Nb1 Pd3 Se4 in No. 215
functional: r2SCAN+rVV10
bare conduction-electron plasma energy E_p: 2.60 eV
lowest bulk plasmon energy: 1.83 eV
transparency window width above the plasmon energy: 0.00 eV
percentage of solar radiation absorbed by an opaque slab: 62 %
VLT (10 nm film): 59 %
mean interband ε″ (800–2500 nm): 12

Bi1 Sb1 Sc4 Se2 in No. 10
functional: r²SCAN
bare conduction-electron plasma energy E_p: 3.68 eV
smallest principal Drude plasma energy ħω_p: 3.27 eV
lowest bulk plasmon energy: 16.39 eV
percentage of solar radiation absorbed by an opaque slab: 57 %
VLT (10 nm film): 39 %
width of the photon-energy range with hyperbolic dispersion: 0.00 eV

Au1 C1 Ni3 in No. 221
functional: r²SCAN
bare conduction-electron plasma energy E_p: 3.42 eV
lowest bulk plasmon energy: 9.99 eV
plasmonic figure of merit −ε′/ε″ at 633 nm: 0.19
percentage of solar radiation absorbed by an opaque slab: 41 %
VLT (10 nm film): 31 %
mean interband ε″ (800–2500 nm): 48

Ca2Rh3PdSn4 in P-4m2
functional: r²SCAN
bare conduction-electron plasma energy E_p: 4.09 eV
smallest principal Drude plasma energy ħω_p: 3.14 eV
lowest bulk plasmon energy: 12.16 eV
plasmonic figure of merit −ε′/ε″ at 633 nm: 0.74
percentage of solar radiation absorbed by an opaque slab: 35 %
VLT (10 nm film): 42 %

Ca2NiRuSi2 in P-4m2
functional: r²SCAN
bare conduction-electron plasma energy E_p: 3.53 eV
smallest principal Drude plasma energy ħω_p: 3.42 eV
lowest bulk plasmon energy: 15.48 eV
plasmonic figure of merit −ε′/ε″ at 633 nm: 0.24
percentage of solar radiation absorbed by an opaque slab: 48 %
VLT (10 nm film): 35 %

Mn2NiIr in I-4m2
functional: r²SCAN
bare conduction-electron plasma energy E_p: 3.38 eV
lowest bulk plasmon energy: 22.46 eV
plasmonic figure of merit −ε′/ε″ at 633 nm: 0.10
percentage of solar radiation absorbed by an opaque slab: 37 %
VLT (10 nm film): 14 %
mean interband ε″ (800–2500 nm): 50

ordered HfGa₀.₇₅Al₀.₂₅ in No. 25
functional: r²SCAN
bare conduction-electron plasma energy E_p: 4.25 eV
smallest principal Drude plasma energy ħω_p: 3.14 eV
lowest bulk plasmon energy: 15.42 eV
plasmonic figure of merit −ε′/ε″ at 633 nm: 0.03
percentage of solar radiation absorbed by an opaque slab: 48 %
VLT (10 nm film): 37 %

Al2 Ba1 Ga2 in No. 139
functional: r²SCAN
bare conduction-electron plasma energy E_p: 3.80 eV
smallest principal Drude plasma energy ħω_p: 2.44 eV
lowest bulk plasmon energy: 12.32 eV
percentage of solar radiation absorbed by an opaque slab: 41 %
VLT (10 nm film): 13 %
width of the photon-energy range with hyperbolic dispersion: 0.03 eV

Sc4Ag3In2 in C2/m
functional: r²SCAN
bare conduction-electron plasma energy E_p: 2.76 eV
smallest principal Drude plasma energy ħω_p: 2.54 eV
lowest bulk plasmon energy: 11.94 eV
plasmonic figure of merit −ε′/ε″ at 633 nm: 0.02
percentage of solar radiation absorbed by an opaque slab: 45 %
VLT (10 nm film): 28 %

Eu2 Ga1 Zn1 in No. 225
functional: r²SCAN
bare conduction-electron plasma energy E_p: 3.02 eV
lowest bulk plasmon energy: 11.72 eV
percentage of solar radiation absorbed by an opaque slab: 42 %
VLT (10 nm film): 26 %
mean interband ε″ (800–2500 nm): 32

Ag3 Cl2 Po2 in No. 12
functional: r2SCAN+rVV10
bare conduction-electron plasma energy E_p: 2.85 eV
smallest principal Drude plasma energy ħω_p: 1.72 eV
lowest bulk plasmon energy: 12.46 eV
percentage of solar radiation absorbed by an opaque slab: 63 %
width of the photon-energy range with hyperbolic dispersion: 0.45 eV

Cl6 Cu1 K2 Yb1 in No. 225
functional: r2SCAN+rVV10
bare conduction-electron plasma energy E_p: 0.75 eV
lowest bulk plasmon energy: 0.73 eV
transparency window width above the plasmon energy: 4.36 eV
percentage of solar radiation absorbed by an opaque slab: 91 %
VLT (10 nm film): 98 %
mean interband ε″ (800–2500 nm): 0.25

Ag5 Mg6 Ni1 in No. 71
functional: r²SCAN
bare conduction-electron plasma energy E_p: 7.13 eV
smallest principal Drude plasma energy ħω_p: 6.91 eV
lowest bulk plasmon energy: 8.82 eV
plasmonic figure of merit −ε′/ε″ at 633 nm: 0.68
percentage of solar radiation absorbed by an opaque slab: 20 %
VLT (10 nm film): 21 %

Al2 Ge1 Pt8 in No. 12
functional: r²SCAN
bare conduction-electron plasma energy E_p: 3.65 eV
smallest principal Drude plasma energy ħω_p: 3.00 eV
lowest bulk plasmon energy: 18.26 eV
plasmonic figure of merit −ε′/ε″ at 633 nm: 0.23
percentage of solar radiation absorbed by an opaque slab: 38 %
VLT (10 nm film): 23 %

Ca3 Ga2 Mg1 in No. 123
functional: r²SCAN
bare conduction-electron plasma energy E_p: 5.16 eV
smallest principal Drude plasma energy ħω_p: 4.68 eV
lowest bulk plasmon energy: 11.01 eV
plasmonic figure of merit −ε′/ε″ at 633 nm: 0.73
percentage of solar radiation absorbed by an opaque slab: 30 %
VLT (10 nm film): 37 %

Pt1 Zn2 Zr1 in No. 63
functional: r²SCAN
bare conduction-electron plasma energy E_p: 4.06 eV
smallest principal Drude plasma energy ħω_p: 3.73 eV
lowest bulk plasmon energy: 14.86 eV
plasmonic figure of merit −ε′/ε″ at 633 nm: 0.08
percentage of solar radiation absorbed by an opaque slab: 39 %
VLT (10 nm film): 23 %

Fe1 Ge1 Ni2 in No. 123
functional: r²SCAN
bare conduction-electron plasma energy E_p: 1.83 eV
smallest principal Drude plasma energy ħω_p: 1.35 eV
lowest bulk plasmon energy: 18.43 eV
plasmonic figure of merit −ε′/ε″ at 633 nm: 0.19
percentage of solar radiation absorbed by an opaque slab: 36 %
VLT (10 nm film): 15 %

Sc4Pd3Al in P4/mmm
functional: r²SCAN
bare conduction-electron plasma energy E_p: 5.11 eV
smallest principal Drude plasma energy ħω_p: 4.32 eV
lowest bulk plasmon energy: 11.65 eV
plasmonic figure of merit −ε′/ε″ at 633 nm: 0.39
percentage of solar radiation absorbed by an opaque slab: 41 %
VLT (10 nm film): 41 %

Al1 Ca2 Rh3 Si4 in No. 115
functional: r²SCAN
bare conduction-electron plasma energy E_p: 4.64 eV
smallest principal Drude plasma energy ħω_p: 2.68 eV
lowest bulk plasmon energy: 17.12 eV
plasmonic figure of merit −ε′/ε″ at 633 nm: 0.95
percentage of solar radiation absorbed by an opaque slab: 35 %
VLT (10 nm film): 43 %

La2 Pd1 Si1 in No. 38
functional: r²SCAN
bare conduction-electron plasma energy E_p: 1.75 eV
smallest principal Drude plasma energy ħω_p: 1.27 eV
lowest bulk plasmon energy: 12.53 eV
percentage of solar radiation absorbed by an opaque slab: 46 %
VLT (10 nm film): 31 %
width of the photon-energy range with hyperbolic dispersion: 0.00 eV

C1 Si2 Sr2 Tc2 in No. 12
functional: r²SCAN
bare conduction-electron plasma energy E_p: 2.70 eV
smallest principal Drude plasma energy ħω_p: 1.80 eV
lowest bulk plasmon energy: 13.18 eV
percentage of solar radiation absorbed by an opaque slab: 56 %
VLT (10 nm film): 34 %
width of the photon-energy range with hyperbolic dispersion: 0.00 eV

Ga1 O6 Sr2 Ti1 in No. 225
functional: r²SCAN
bare conduction-electron plasma energy E_p: 2.10 eV
lowest bulk plasmon energy: 1.27 eV
transparency window width above the plasmon energy: 2.73 eV
percentage of solar radiation absorbed by an opaque slab: 77 %
VLT (10 nm film): 96 %
mean interband ε″ (800–2500 nm): 1.4

BaCa4Ge3 in P4/mmm
functional: r²SCAN
bare conduction-electron plasma energy E_p: 1.39 eV
smallest principal Drude plasma energy ħω_p: 0.90 eV
lowest bulk plasmon energy: 11.31 eV
percentage of solar radiation absorbed by an opaque slab: 63 %
VLT (10 nm film): 35 %
width of the photon-energy range with hyperbolic dispersion: 0.00 eV

ScTaAl2 in Pmmm
functional: r²SCAN
bare conduction-electron plasma energy E_p: 4.13 eV
smallest principal Drude plasma energy ħω_p: 3.99 eV
lowest bulk plasmon energy: 16.67 eV
percentage of solar radiation absorbed by an opaque slab: 43 %
VLT (10 nm film): 26 %
width of the photon-energy range with hyperbolic dispersion: 0.00 eV

Au2 Sb1 Y5 in No. 140
functional: r²SCAN
bare conduction-electron plasma energy E_p: 2.11 eV
smallest principal Drude plasma energy ħω_p: 1.92 eV
lowest bulk plasmon energy: 13.22 eV
plasmonic figure of merit −ε′/ε″ at 633 nm: 0.22
percentage of solar radiation absorbed by an opaque slab: 47 %
VLT (10 nm film): 40 %

Ir1 Si1 Ti1 in No. 62
functional: r²SCAN
bare conduction-electron plasma energy E_p: 2.49 eV
smallest principal Drude plasma energy ħω_p: 2.18 eV
percentage of solar radiation absorbed by an opaque slab: 48 %
VLT (10 nm film): 22 %
mean interband ε″ (800–2500 nm): 23

Bi4 Ca1 La2 Y1 in No. 10
functional: r2SCAN+rVV10
bare conduction-electron plasma energy E_p: 2.58 eV
smallest principal Drude plasma energy ħω_p: 2.42 eV
lowest bulk plasmon energy: 12.69 eV
percentage of solar radiation absorbed by an opaque slab: 61 %
VLT (10 nm film): 48 %
width of the photon-energy range with hyperbolic dispersion: 0.00 eV

Ca4 Pd5 Zr1 in No. 123
functional: r²SCAN
bare conduction-electron plasma energy E_p: 3.90 eV
smallest principal Drude plasma energy ħω_p: 2.42 eV
lowest bulk plasmon energy: 10.14 eV
plasmonic figure of merit −ε′/ε″ at 633 nm: 1.1
percentage of solar radiation absorbed by an opaque slab: 34 %
VLT (10 nm film): 45 %

Cu1 Pt1 Sc1 in No. 63
functional: r²SCAN
bare conduction-electron plasma energy E_p: 4.80 eV
smallest principal Drude plasma energy ħω_p: 3.36 eV
lowest bulk plasmon energy: 13.11 eV
percentage of solar radiation absorbed by an opaque slab: 47 %
VLT (10 nm film): 28 %
width of the photon-energy range with hyperbolic dispersion: 0.10 eV

Y4RuAl in C2/c
functional: r²SCAN
bare conduction-electron plasma energy E_p: 2.23 eV
smallest principal Drude plasma energy ħω_p: 1.89 eV
lowest bulk plasmon energy: 12.33 eV
plasmonic figure of merit −ε′/ε″ at 633 nm: 0.07
percentage of solar radiation absorbed by an opaque slab: 45 %
VLT (10 nm film): 31 %

Mg2 Sn5 in No. 59
functional: r²SCAN
bare conduction-electron plasma energy E_p: 5.73 eV
smallest principal Drude plasma energy ħω_p: 4.15 eV
lowest bulk plasmon energy: 13.33 eV
plasmonic figure of merit −ε′/ε″ at 633 nm: 1.0
percentage of solar radiation absorbed by an opaque slab: 20 %
VLT (10 nm film): 13 %

Ca1 Mg6 Y1 in No. 38
functional: r²SCAN
bare conduction-electron plasma energy E_p: 4.13 eV
smallest principal Drude plasma energy ħω_p: 3.96 eV
lowest bulk plasmon energy: 10.80 eV
plasmonic figure of merit −ε′/ε″ at 633 nm: 1.2
percentage of solar radiation absorbed by an opaque slab: 27 %
VLT (10 nm film): 35 %